Computed values

| Formula | Symmetry | Case | Method | Remark | Result | lab value |
|---|---|---|---|---|---|---|
| CrTiS$_3$ | R$\bar{3}$, rhombohedral | - | r2SCAN | - | energy above hull 36 meV/atom; cohesive energy 4.71 eV/atom; states at Fermi level 0.23 per eV per atom; unenhanced Sommerfeld coefficient 2.65 mJ/(mol K²); density 3.68 g/cm³ | - |
| RuSeF | P3m1, trigonal | on the lattice of RuSF | PBEsol+DMFT | - | electronic heat capacity coefficient γ 16.320 mJ/(mol K²) | - |
| ZnAl$_2$GeN$_4$ | Pmn2$_1$, orthorhombic | - | r2SCAN, harmonic | - | ratio of the lowest phonon gap's upper edge to its lower (1 if there is no gap) by r2SCAN 1.05; zero-point energy by r2SCAN 88.1 meV per atom; vibrational entropy at 298 K by r2SCAN 106.4 J/(mol K) | - |
| amorphous In$_{0.7}$Ge$_{0.24}$Zr$_{0.06}$O$_{1.65}$ | - | - | r2SCAN+rVV10 | a learned potential made the glass | vibrational entropy at 300 K 2.56 k_B per atom; zero-point energy 65.7 meV/atom | - |
| MnCo2Al4 | P4/mmm | - | PBEsol+DMFT | not the ground state | electronic heat capacity coefficient γ 41.181 mJ/(mol K²) | - |
| CrMoSe$_4$ | P$\bar{6}$m2, hexagonal | - | r2SCAN+rVV10 | - | energy above hull 79 meV/atom; cohesive energy 4.07 eV/atom; states at Fermi level 0.11 per eV per atom; unenhanced Sommerfeld coefficient 1.50 mJ/(mol K²); density 6.23 g/cm³ | - |
| Na$_6$InSn$_2$ | R$\bar{3}$m, rhombohedral | - | r2SCAN | - | energy above hull 19 meV/atom; cohesive energy 1.93 eV/atom; states at Fermi level 0.34 per eV per atom; unenhanced Sommerfeld coefficient 7.20 mJ/(mol K²); density 3.05 g/cm³; formation energy with spin-orbit coupling -0.227 eV/atom | - |
| Ta2Ag9Ni | I4/mmm | I4/mmm order with 56% unlike pairs | PBEsol+DMFT | - | electronic heat capacity coefficient γ 13.93 mJ/(mol K²) | - |
| Zr2NiGeSi | C2/m | - | r2SCAN | - | energy above hull 0.0 meV/atom; cohesive energy 5.83 eV/atom; states at Fermi level 0.64 per eV per atom; unenhanced Sommerfeld coefficient 7.55 mJ/(mol K²); density 6.93 g/cm³ | - |
| Ba$_2$RuRhGe$_2$ | P$\bar{4}$m2, tetragonal | +1% uniaxial strain along [100] | PBEsol+DMFT | - | electronic heat capacity coefficient γ 8.400 mJ/(mol K²) | - |
| GaP | Cmc21 | - | PET-OMAD-S (machine-learned potential) | - | mean linear thermal expansion coefficient at 300 K 5.521 10⁻⁶/K; mean Grüneisen parameter at 300 K 0.712; heat capacity at constant pressure at 300 K 44.10 J/(mol K); entropy at 298.15 K 54.82 J/(mol K) | GaP (F-43m): linear thermal expansion coefficient = 4.65 10⁻⁶/K (300 K), Grüneisen parameter = 0.76 (high-temperature value, thermal expansion), heat capacity = 43.87 J/(mol K) (298 K), standard entropy = 53.2 J/(mol K) (298 K) |
| TiVPb$_2$S$_8$ | P$\bar{3}$m1, trigonal | on the lattice of TiVSn2S8 | PBEsol+DMFT | - | electronic heat capacity coefficient γ 44.41 mJ/(mol K²) | - |
| La$_3$CuGa$_2$ | Pnma, orthorhombic | - | r2SCAN | - | energy above hull 27 meV/atom; cohesive energy 4.06 eV/atom; states at Fermi level 0.58 per eV per atom; unenhanced Sommerfeld coefficient 8.16 mJ/(mol K²); density 6.33 g/cm³ | - |
| Y2CoAu | Amm2 | - | r2SCAN | - | energy above hull 106 meV/atom; cohesive energy 4.55 eV/atom; states at Fermi level 0.61 per eV per atom; unenhanced Sommerfeld coefficient 5.80 mJ/(mol K²); density 8.04 g/cm³; formation energy with spin-orbit coupling -0.477 eV/atom | - |
| Sr$_2$Au$_9$Al$_3$ | C2/c, monoclinic | - | r2SCAN | - | energy above hull 2 meV/atom; cohesive energy 3.80 eV/atom; states at Fermi level 0.34 per eV per atom; unenhanced Sommerfeld coefficient 11.2 mJ/(mol K²); density 12.25 g/cm³; formation energy with spin-orbit coupling -0.578 eV/atom | - |
| layered hexagonal MgMoN$_2$ | - | - | r2SCAN, quasi-harmonic to first order, at constant pressure, with the electrons' part, if any | - | heat capacity at constant pressure at 300 K by r2SCAN 68.4 J/(mol K) | - |
| ZrGeTe$_4$ | Cmc2$_1$, orthorhombic | - | r2SCAN+rVV10 | - | isochoric heat capacity (50 K) 66.0 J/(mol K); isochoric heat capacity (100 K) 112.8 J/(mol K); isochoric heat capacity (200 K) 138.6 J/(mol K); isochoric heat capacity (298 K) 144.6 J/(mol K); isochoric heat capacity (600 K) 148.2 J/(mol K); isochoric heat capacity (1000 K) 149.4 J/(mol K) | - |
| YNi$_5$Zn$_7$ | Imm2, orthorhombic | - | r2SCAN | - | energy above hull 24 meV/atom; cohesive energy 3.20 eV/atom; states at Fermi level 0.45 per eV per atom; unenhanced Sommerfeld coefficient 13.7 mJ/(mol K²); density 7.99 g/cm³ | - |
| Sr$_4$Ti$_4$O$_{11}$ | Amm2, orthorhombic | - | r2SCAN | - | energy above hull 36 meV/atom; cohesive energy 6.33 eV/atom; states at Fermi level 0.21 per eV per atom; unenhanced Sommerfeld coefficient 9.5 mJ/(mol K²); density 4.95 g/cm³ | - |
| perovskite Ti$_3$AlC | - | +1.2% biaxial strain in the (001) plane | PBEsol+DMFT | - | electronic heat capacity coefficient γ 8.025 mJ/(mol K²) | - |
| Cs$_2$Te$_5$ | Cmcm, orthorhombic | - | r2SCAN+rVV10 | - | isochoric heat capacity (50 K) 119.0 J/(mol K); isochoric heat capacity (100 K) 155.4 J/(mol K); isochoric heat capacity (200 K) 169.4 J/(mol K); isochoric heat capacity (298 K) 172.2 J/(mol K); isochoric heat capacity (600 K) 174.3 J/(mol K); isochoric heat capacity (1000 K) 174.3 J/(mol K) | - |
| Heusler MgNi2In | Fm-3m | - | PBEsol+DMFT | - | electronic heat capacity coefficient γ 6.516 mJ/(mol K²) | - |
| Sc$_2$ZrN$_2$ | R$\bar{3}$m, rhombohedral | - | r2SCAN | - | energy above hull 65 meV/atom; cohesive energy 6.35 eV/atom; states at Fermi level 0.23 per eV per atom; unenhanced Sommerfeld coefficient 2.75 mJ/(mol K²); density 4.80 g/cm³ | - |
| hexagonal Ga$_{2}$Ni$_{3}$Tm | P6/mmm, No. 191 | - | r2SCAN | - | energy above hull 10 meV/atom; states at Fermi level 0.44 per eV per atom; unenhanced Sommerfeld coefficient 6.24 mJ/(mol K²); density 9.33 g/cm³ | - |